CsVS3 (P-1, triclinic) by r²SCAN+rVV10 → formation energy relative to the convex hull 13 meV/atom, cohesive energy 4.18 eV/atom, D_calc 3.46 g/cm^3